Crystal	Space group	Theory	Result	lab value
chalcopyrite CdSnAs2	-	r²SCAN	C_p at 300 K 95.48 J/(mol K); standard entropy at 298.15 K 158.36 J/(mol K)	heat capacity = 97.6 J/(mol K), standard entropy = 173.3 J/(mol K)
MgHgO2	R-3m	GGA-PBEsol	C_p at 300 K 81.08 J/(mol K); standard entropy at 298.15 K 92.72 J/(mol K); polarization-averaged long-wavelength refractive index 2.324; birefringence (n_e − n_o) 0.318	-
Ga4S4TeSe	#44	r²SCAN	C_p at 300 K 227.2 J/(mol K); standard entropy at 298.15 K 322.8 J/(mol K)	-
LiSrP	Cmcm	GGA-PBEsol	C_p at 300 K 67.74 J/(mol K); standard entropy at 298.15 K 87.63 J/(mol K)	-
CaAl2Te4	I422	GGA-PBEsol	C_p at 300 K 167.86 J/(mol K); standard entropy at 298.15 K 282.31 J/(mol K); polarization-averaged long-wavelength refractive index 2.999	-
Mg2SrO3	#164	GGA-PBEsol	C_p at 300 K 126.00 J/(mol K); standard entropy at 298.15 K 118.08 J/(mol K); polarization-averaged long-wavelength refractive index 1.926; birefringence (n_e − n_o) 0.005	-
Sr3Se2Te	P-3m1	GGA-PBEsol	C_p at 300 K 148.80 J/(mol K); standard entropy at 298.15 K 255.48 J/(mol K); polarization-averaged long-wavelength refractive index 2.400; birefringence (n_e − n_o) -0.011	-
Sn7C	#215	GGA-PBEsol	C_p at 300 K 189.60 J/(mol K); standard entropy at 298.15 K 332.32 J/(mol K)	-